First-principles data

r2SCAN with HSE06 band edges predicts that the point defect Pb(Tl) in LiTlNd₂Mo₄O₁₆ (space group No. 15) (remark: further charges may be stable; Its formation energy is below zero at every Fermi level, so either the crystal takes up this defect in bulk, or a competing phase that would limit it isn't listed) has an unpaired-spin count for q = +1 of 0.00 and an unpaired-spin count for q = 0 of 1.
r2SCAN with HSE06 band edges gives Al on Hf's site in Ca2Al2Hf2O9 (space group Pbcn) an unpaired-spin count for q = +2 of 1, an unpaired-spin count for q = +1 of 0.00, an unpaired-spin count for q = 0 of 1 and an unpaired-spin count for q = -1 of 0.00.